r2SCAN predicts that Pt substituting for Pd (Pt(Pd)) in Pd1 V5 (#12) (substitution level 1/4) has a near-Fermi-level density of states (DOS, window half-width ≈ 0.4 eV) of 0.963 states/eV per atom.